Computed values

We ran DFT (PBEsol) on Sn2Ge3C (P3m1) and found that its cell volume is 133.6 Å³ and its number of formula units Z is 1.
When Cs<sub>2</sub>S<sub>4</sub>ScY (P-3m1, No. 164) is calculated with DFT (r2SCAN), the cell volume is 220.5 Å³ and the number of formula units Z is 1.
We ran DFT (r2SCAN) on Sr2(CN2)BrCl (Cm) and found that its cell volume (Z = 2) is 310.7 Å³.
We ran DFT (r2SCAN) on Li3RhAl2 (Amm2) and found that its cell volume is 169.0 Å³, its number of atoms in the cell is 12 and its volume per atom is 14.08 Å³.
When LiClO4·H2O (P1) is calculated with r2SCAN+rVV10, the cell volume (Z = 1) is 111.4 Å³ and the volume per atom is 12.38 Å³.
When TiTa2C2 (Immm) is calculated with hybrid DFT (HSE06), the cell volume is 126.1 Å³ and the number of formula units Z is 2.
We ran r2SCAN+SOC on AuY<sub>3</sub>Zn<sub>2</sub> (P-3m1, No. 164) and found that its cell volume is 136.2 Å³ and its number of atoms in the cell is 6.
When Ca<sub>3</sub>N<sub>2</sub> (calcium nitride) (P-3m1, No. 164) is calculated with DFT (r2SCAN), the cell volume is 85.63 Å³, the number of atoms in the cell is 5 and the volume per atom is 17.13 Å³.
We ran DFT (PBEsol) on CsSn5 (P6/mmm) and found that its cell volume is 194.6 Å³ and its number of atoms in the cell is 6.
When Ca<sub>2</sub>CrN<sub>4</sub>Si (C2, No. 5) is calculated with r2SCAN+rVV10, the cell volume (32 atoms) is 397.1 Å³.
We ran r2SCAN+rVV10 on As<sub>2</sub>O<sub>3</sub>Sr<sub>3</sub>Te<sub>3</sub> (R3m, No. 160) and found that its cell volume (hexagonal axes) is 821.4 Å³ and its number of atoms in the cell is 33.
We ran DFT (LDA) on In (indium) (Im-3m, No. 229) and found that its cell volume (2 atoms) is 49.04 Å³ and its volume per atom is 24.52 Å³.
When Cu<sub>2</sub>NiSr (R3m, No. 160) is calculated with DFT (r2SCAN), the cell volume (hexagonal axes, 12 atoms) is 228.6 Å³.
When NaFeMnO4 (Imma) is calculated with PBE+U, the cell volume (28 atoms) is 324.8 Å³.
We ran DFT (r2SCAN) on AlN<sub>2</sub>Tc (P-4m2, No. 115) and found that its cell volume (4 atoms) is 44.08 Å³.
When CoFe<sub>2</sub>Ni (P4/mmm, No. 123) is calculated with DFT (PBEsol), the cell volume is 44.38 Å³, the number of atoms in the cell is 4 and the volume per atom is 11.10 Å³.
When AsHfSc (Pmm2, No. 25) is calculated with DFT (PBEsol), the cell volume (6 atoms) is 112.8 Å³.
We ran r2SCAN+rVV10 on As<sub>2</sub>Ca<sub>2</sub>Sr<sub>3</sub>Te<sub>2</sub> (R-3m, No. 166) and found that its cell volume (hexagonal axes, Z = 3) is 899.4 Å³.
When Sn<sub>4</sub>Y (Imma, No. 74) is calculated with DFT (r2SCAN), the cell volume is 534.0 Å³ and the number of atoms in the cell is 20.
When In3Al2N4Sb (R3m) is calculated with hybrid DFT (HSE06), the cell volume (hexagonal axes, Z = 3) is 490.6 Å³.
When Pb6CdSnS8 (P2/m) is calculated with DFT (PBEsol), the cell volume is 394.1 Å³, the number of formula units Z is 1 and the volume per atom is 24.63 Å³.
We ran DFT (r2SCAN) on Zn6SeSTe4 (I222, orthorhombic) and found that its cell volume is 566.3 Å³ and its number of formula units Z is 2.
When SSeSn<sub>2</sub> (Pmm2, No. 25) is calculated with revPBE, the cell volume is 110.7 Å³ and the number of formula units Z is 1.
We ran DFT (r2SCAN) on Ca<sub>4</sub>H<sub>13</sub>Ni<sub>10</sub> (P4/nmm, No. 129) and found that its cell volume is 497.3 Å³ and its number of formula units Z is 2.
We ran DFT (LDA) on Ge<sub>2</sub>SeSnTe<sub>2</sub> (Cm, No. 8) and found that its cell volume is 313.5 Å³, its number of formula units Z is 2 and its volume per atom is 26.13 Å³.
When HO<sub>3</sub>V<sub>4</sub> (Pm-3m, No. 221) is calculated with DFT (r2SCAN), the cell volume (Z = 1) is 74.40 Å³.
When AsCu<sub>3</sub>NNa<sub>3</sub> (Pmmm, No. 47) is calculated with PET-OMAD-S (machine-learned potential), the cell volume (8 atoms) is 205.7 Å³.
We ran DFT (PBEsol) on Cs2Al2N2S (C2/m) and found that its cell volume (Z = 2) is 284.0 Å³ and its volume per atom is 20.28 Å³.
We ran SevenNet-0 (machine-learned potential) on Mg2La3C (P2/m) and found that its cell volume is 170.2 Å³, its number of atoms in the cell is 6 and its volume per atom is 28.37 Å³.
We ran TPSS on Ge<sub>3</sub>N<sub>4</sub> (germanium nitride) (I-43d, No. 220) and found that its cell volume is 329.1 Å³, its number of atoms in the cell is 28 and its volume per atom is 11.75 Å³.
When ZnSiN<sub>2</sub> (zinc silicon nitride) (P-6m2, No. 187) is calculated with rev-vdW-DF2, the cell volume is 46.94 Å³, the number of formula units Z is 1 and the volume per atom is 11.73 Å³.
We ran PET-MAD-S 1.6 (machine-learned potential) on OsRu (C2/m, No. 12) and found that its cell volume is 110.3 Å³ and its number of atoms in the cell is 8.